{"formula": "Sr4Au2N", "sg": "I4/mmm", "xc": "r²SCAN", "conventional cell volume [Å³]": 412.7, "number of atoms in the cell": 14, "volume per atom [Å³]": 29.48}
{"formula": "La2UO6", "sg": "P-3m1", "xc": "r²SCAN", "unit cell volume [Å³]": 129.9, "number of atoms in the cell": 9}
{"formula": "Na2CoSnSe4", "sg": "I-4", "xc": "MACE-MPA-0 (machine-learned potential)", "remark": "doubtful: it relaxed to a cell whose proportions differ from the given one's by over 8%", "volume of the unit cell [Å³]": 457.3, "number of atoms in the cell": 16}
{"formula": "Dy2PdHg", "sg": "Fm-3m", "xc": "GGA-PBE", "volume of the conventional unit cell [Å³]": 377.9, "number of formula units Z": 4}